DFT results

Q: What does HSE06 give for the (Ga_{Si}–Zn_{Si}) defect complex in c-silicon (remark: shallow levels aren't counted)?
A: The maximum stable charge is 0 e and the lowest stable net charge is -1 e.

Q: What does HSE06 give for Fe on Ga's site next to interstitial Be in wurtzite GaN (P63mc) (remark: shallow levels aren't counted)?
A: The maximum stable charge is 2 e and the lowest stable net charge is 0 e.

Task: estimate the HSE06 result for the Zr_{La} defect in hexagonal lanthana (P-3m1, trigonal) (remark: shallow levels aren't counted).
Answer: maximum stable charge 1 e and lowest stable net charge -1 e

Task: estimate the HSE06 result for B on N's site next to a vacancy of N in h-BN (P63/mmc) (remark: shallow levels aren't counted).
Answer: maximum stable charge 1 e

Q: What does HSE06 give for Sc on Hf's site next to Zr on Hf's site in HfO2 (Pca21) (remark: shallow levels aren't counted)?
A: The maximum stable charge is 1 e and the lowest stable net charge is -1 e.

Q: What does HSE06 give for the (Ga_{Si}–N_{O}) defect complex in alpha-quartz silicon dioxide (P3221, trigonal) (remark: the host may rearrange around Ga_Si–N_O(+3); Ga_Si–N_O(+3) may not be converged; shallow levels aren't counted)?
A: The maximum stable charge is 3 e.

Q: What does HSE06 give for the (Mg_{Al}–H_{i}) defect complex in α-aluminum oxide (remark: shallow levels aren't counted)?
A: The maximum stable charge is 2 e and the lowest stable net charge is -2 e.

Task: estimate the HSE06 result for Fe on Ga's site next to Li on Ga's site in beta-Ga2O3 (C2/m) (remark: shallow levels aren't counted).
Answer: maximum stable charge 2 e and lowest stable net charge -2 e

Q: What does HSE06 give for the (N_{P}–S_{P}) defect complex in 3C-gallium(III) phosphide (remark: shallow levels aren't counted)?
A: The maximum stable charge is 1 e.